Calculated properties

Calculations on holes in Cs2PtH6 (space group Fm-3m) with r2SCAN+SOC yield a Seebeck coefficient at 900 K (doping 1e+18 per cm³) of 817 μV/K, a Seebeck coefficient at 900 K (doping 1e+19 per cm³) of 618 μV/K, a Seebeck coefficient at 900 K (doping 1e+20 per cm³) of 420 μV/K and a Seebeck coefficient at 900 K (doping 1e+21 per cm³) of 221 μV/K.

With HSE06+SOC, we obtain for electrons in the conduction band of antifluorite lithium telluride a Seebeck coefficient at 900 K (doping 1e+18 per cm³) of -601 μV/K, a Seebeck coefficient at 900 K (doping 1e+19 per cm³) of -403 μV/K, a Seebeck coefficient at 900 K (doping 1e+20 per cm³) of -213 μV/K and a Seebeck coefficient at 900 K (doping 1e+21 per cm³) of -70 μV/K.

Calculations on electrons in the conduction band of CCl₂N₂Sr₂ (space group C2/m, no. 12) with r2SCAN+SOC yield a Seebeck coefficient at 900 K (doping 1e+18 per cm³) of -586 μV/K, a Seebeck coefficient at 900 K (doping 1e+19 per cm³) of -390 μV/K, a Seebeck coefficient at 900 K (doping 1e+20 per cm³) of -217 μV/K and a Seebeck coefficient at 900 K (doping 1e+21 per cm³) of -126 μV/K.

With r2SCAN+SOC, we obtain for electrons in the conduction band of beta-quartz silica a Seebeck coefficient at 900 K (doping 1e+18 per cm³) of -554 μV/K, a Seebeck coefficient at 900 K (doping 1e+19 per cm³) of -357 μV/K and a Seebeck coefficient at 900 K (doping 1e+20 per cm³) of -172 μV/K.

With r2SCAN+SOC, we obtain for holes in AsBiSe₃ (space group P2₁/m, no. 11) (remark: The undoped crystal's own electrons and holes change the coefficient by 10 μV/K or more up to 10¹⁹ per cm³ at 600 K and up to 10²⁰ at 900 K, and the second set's often at heavier doping and lower temperature too. Those values hang on the gap, and on giving electrons and holes the same relaxation time. r2SCAN usually makes a gap too narrow. HSE06 gives these bands a gap of 0.67 eV) a Seebeck coefficient at 900 K (doping 1e+18 per cm³) of 31 μV/K, a Seebeck coefficient at 900 K (doping 1e+19 per cm³) of 168 μV/K, a Seebeck coefficient at 900 K (doping 1e+20 per cm³) of 287 μV/K and a Seebeck coefficient at 900 K (doping 1e+21 per cm³) of 125 μV/K.

Calculations on electrons in the conduction band of CaHK₃O₈P₂ (space group C2/m, no. 12) with r2SCAN+SOC yield a Seebeck coefficient at 900 K (doping 1e+18 per cm³) of -552 μV/K, a Seebeck coefficient at 900 K (doping 1e+19 per cm³) of -355 μV/K and a Seebeck coefficient at 900 K (doping 1e+20 per cm³) of -170 μV/K.

Calculations on holes in tetragonal Cl₅CsPb₂ with r2SCAN+SOC yield a Seebeck coefficient at 900 K (doping 1e+18 per cm³) of 808 μV/K, a Seebeck coefficient at 900 K (doping 1e+19 per cm³) of 610 μV/K, a Seebeck coefficient at 900 K (doping 1e+20 per cm³) of 411 μV/K and a Seebeck coefficient at 900 K (doping 1e+21 per cm³) of 208 μV/K.

With HSE06+SOC, we obtain for holes in BeHg₃S₄ (space group I4̄2m, no. 121) a Seebeck coefficient at 900 K (doping 1e+18 per cm³) of 745 μV/K, a Seebeck coefficient at 900 K (doping 1e+19 per cm³) of 548 μV/K, a Seebeck coefficient at 900 K (doping 1e+20 per cm³) of 352 μV/K and a Seebeck coefficient at 900 K (doping 1e+21 per cm³) of 174 μV/K.

Calculations on electrons in the conduction band of potassium sulfide (space group Fm3̄m, no. 225) with HSE06+SOC yield a Seebeck coefficient at 900 K (doping 1e+18 per cm³) of -510 μV/K, a Seebeck coefficient at 900 K (doping 1e+19 per cm³) of -314 μV/K and a Seebeck coefficient at 900 K (doping 1e+20 per cm³) of -137 μV/K.

With r2SCAN+SOC, we obtain for electrons in HfTi2Pd4Sb4 (space group I-42m) (remark: The undoped crystal's own electrons and holes change the coefficient by 10 μV/K or more up to 10¹⁸ per cm³ at 600 K and up to 10¹⁹ at 900 K, and the second set's often at heavier doping and lower temperature too. Those values, of which some even have their sign reversed, hang on the gap, and on giving electrons and holes the same relaxation time) a Seebeck coefficient at 900 K (doping 1e+18 per cm³) of 26 μV/K, a Seebeck coefficient at 900 K (doping 1e+19 per cm³) of -282 μV/K, a Seebeck coefficient at 900 K (doping 1e+20 per cm³) of -377 μV/K and a Seebeck coefficient at 900 K (doping 1e+21 per cm³) of -192 μV/K.

Calculations on holes in barium hexafluoroplatinate (space group R3̄m, no. 166) with r2SCAN+SOC (remark: The holes are so heavy that they may hop rather than move in bands, which the calculation assumes) yield a Seebeck coefficient at 900 K (doping 1e+18 per cm³) of 838 μV/K, a Seebeck coefficient at 900 K (doping 1e+19 per cm³) of 640 μV/K, a Seebeck coefficient at 900 K (doping 1e+20 per cm³) of 441 μV/K and a Seebeck coefficient at 900 K (doping 1e+21 per cm³) of 238 μV/K.

Calculations on electrons in the conduction band of bismuth(III) carbonate (space group I2₁3, no. 199) with r2SCAN+SOC yield a Seebeck coefficient at 900 K (doping 1e+18 per cm³) of -757 μV/K, a Seebeck coefficient at 900 K (doping 1e+19 per cm³) of -559 μV/K, a Seebeck coefficient at 900 K (doping 1e+20 per cm³) of -361 μV/K and a Seebeck coefficient at 900 K (doping 1e+21 per cm³) of -166 μV/K.